Simulation summary

- zinc sulphide (P3m1, no. 156), at 300 K: r2SCAN κL 25 W/m-K, lattice thermal conductivity κl in the absence of isotopic disorder 27 W/m-K, polycrystalline lattice thermal conductivity (100 nm grain size) 8.8 W/m-K, lattice thermal diffusivity (D_lat) 13 mm²/s, CV per unit volume 1.91 MJ/(m³ K), specific-heat-weighted anharmonic phonon linewidth in percent of frequency 1.8 [measured: ZnS (phase not stated): thermal conductivity 27.2 W/(m K) (293 K)]
- MgGa2Se2S2 (R-3m, no. 166), at 300 K: r²SCAN+rVV10 κL 13 W/m-K, lattice thermal conductivity κl in the absence of isotopic disorder 14 W/m-K, polycrystalline lattice thermal conductivity (100 nm grain size) 7.2 W/m-K, lattice thermal diffusivity (D_lat) 7.9 mm²/s, CV per unit volume 1.68 MJ/(m³ K), specific-heat-weighted anharmonic phonon linewidth in percent of frequency 1.2